Task: estimate the DFT-HSE06 result for the Sc_{Hf}–Ga_{Hf} complex in ordered Hf0.5Zr0.5O2 (Pc, no. 7) (ordered arrangement of the alloy atoms).
Answer: total spin moment for q = -2 0 Bohr magnetons

Task: estimate the r²SCAN+rVV10 result for C8H18Cd2Cl4N2O6 (P2_1/c, no. 14).
Answer: C44 10.9 GPa, C55 12.0 GPa, C66 14.2 GPa, C15 5.0 GPa, C25 5.8 GPa and C35 5.9 GPa

Task: estimate the r²SCAN+U and HSE06 result for Bi3MnO7 (Pm, no. 6).
Answer: highest polar LO phonon frequency 671 cm^-1

Q: What does DFT-r2SCAN give for Y3Pd3InAl2 (Amm2, no. 38)?
A: The absorption cross section per unit volume of a small sphere in water from 400 to 700 nm is 18 μm²/μm³ and the absorption cross section per unit volume of a small sphere in water from 700 to 1350 nm is 7.2 μm²/μm³.